revPBE gives B1 sodium bromide a unit cell volume (8 atoms) of 235.8 Å³.

PET-MAD-S 1.6+D3(BJ) (machine-learned potential) predicts that SC16 aluminum arsenide has a unit cell volume of 334.8 Å³ and a number of atoms in the cell of 16.

LDA gives B2PSb (R3m) a unit-cell volume (hexagonal axes) of 173.3 Å³ and a number of atoms in the cell of 12.

r2SCAN gives HfNF (R-3m) a unit cell volume (hexagonal axes) of 207.2 Å³, a number of atoms in the cell of 18 and a volume per atom of 11.51 Å³.

EAM (force field) gives MoW5Ta6 (Immm) a cell volume of 402.4 Å³ and a number of atoms in the cell of 24.

PBEsol gives cubic KCdF3 (Pm-3m) a volume of the conventional unit cell (Z = 1) of 85.01 Å³.

MACE-MPA-0 (machine-learned potential) predicts that Pd2Cr3 (Fmmm) (remark: doubtful: it relaxed to a cell whose proportions differ from the given one's by over 8%) has a volume of the conventional unit cell of 274.6 Å³, a number of atoms in the cell of 20 and a volume per atom of 13.73 Å³.

PBEsol gives CdSiN2 (I-4m2) a cell volume (8 atoms) of 149.8 Å³ and a volume per atom of 18.73 Å³.